r2SCAN run on BiHfTi2 [P4/mmm, no. 123] finished: energy above hull = 49 meV/atom, cohesive energy = 4.64 eV/atom, states at Fermi level = 0.82 per eV per atom, unenhanced Sommerfeld coefficient = 7.72 mJ/(mol K²), density = 9.91 g/cm³, formation energy with spin-orbit coupling = -0.112 eV/atom
r2SCAN run on Ni4YZn8 [I4/mmm, no. 139] finished: energy above hull = 15 meV/atom, cohesive energy = 2.96 eV/atom, states at Fermi level = 0.50 per eV per atom, unenhanced Sommerfeld coefficient = 15.5 mJ/(mol K²), density = 7.89 g/cm³
r2SCAN run on C15 LaNi2 [Fd-3m] finished: energy above hull = 25 meV/atom, cohesive energy = 4.66 eV/atom, states at Fermi level = 0.50 per eV per atom, unenhanced Sommerfeld coefficient = 3.54 mJ/(mol K²), density = 8.71 g/cm³; vs experiment: LaNi2 (phase not stated): Sommerfeld coefficient = 12.519 mJ/(mol K²) (low-temperature heat capacity)
r2SCAN run on CoMn2S4 [Imma, no. 74] finished: energy above hull = 57 meV/atom, cohesive energy = 4.07 eV/atom, states at Fermi level = 0.19 per eV per atom, unenhanced Sommerfeld coefficient = 3.15 mJ/(mol K²), density = 4.05 g/cm³
r2SCAN run on Cu4GaSi3Sr2 [P-4m2, no. 115] finished: energy above hull = 57 meV/atom, cohesive energy = 3.93 eV/atom, states at Fermi level = 0.39 per eV per atom, unenhanced Sommerfeld coefficient = 9.1 mJ/(mol K²), density = 5.53 g/cm³
r2SCAN+U run on Co5F12Li [Cmmm, no. 65] finished: energy above hull = 12 meV/atom, states at Fermi level = 0.39 per eV per atom, unenhanced Sommerfeld coefficient = 16.4 mJ/(mol K²), density = 4.34 g/cm³
r2SCAN run on rhombohedral Fe17Pr2 finished: energy above hull = 69 meV/atom, states at Fermi level = 0.68 per eV per atom, unenhanced Sommerfeld coefficient = 30.4 mJ/(mol K²), density = 7.54 g/cm³, net moment without 4f moments = 43.74 μB per formula unit; vs experiment: density = 7.711 g/cm³ (Th2Zn17 type, X-ray density)
r2SCAN run on Hf3TaC2As2 [P3m1] finished: energy above hull = 31 meV/atom, cohesive energy = 7.01 eV/atom, states at Fermi level = 0.39 per eV per atom, unenhanced Sommerfeld coefficient = 7.36 mJ/(mol K²), density = 12.05 g/cm³, formation energy with spin-orbit coupling = -1.009 eV/atom
r2SCAN run on Ag2Ca4N [I41/amd, no. 141] finished: energy above hull = 47 meV/atom, cohesive energy = 3.21 eV/atom, states at Fermi level = 0.59 per eV per atom, unenhanced Sommerfeld coefficient = 9.73 mJ/(mol K²), density = 3.89 g/cm³
r2SCAN run on Cu3Zn4 [P63/m, no. 176] finished: energy above hull = 27 meV/atom, cohesive energy = 2.60 eV/atom, states at Fermi level = 0.26 per eV per atom, unenhanced Sommerfeld coefficient = 4.34 mJ/(mol K²), density = 8.47 g/cm³
r2SCAN run on GeNb2Ni [P21/m, no. 11] finished: energy above hull = 77 meV/atom, cohesive energy = 5.74 eV/atom, states at Fermi level = 0.79 per eV per atom, unenhanced Sommerfeld coefficient = 7.48 mJ/(mol K²), density = 8.48 g/cm³
r2SCAN run on Co6Si6Zr [P6/mmm, no. 191] finished: energy above hull = 120 meV/atom, cohesive energy = 5.23 eV/atom, states at Fermi level = 0.38 per eV per atom, unenhanced Sommerfeld coefficient = 11.8 mJ/(mol K²), density = 6.65 g/cm³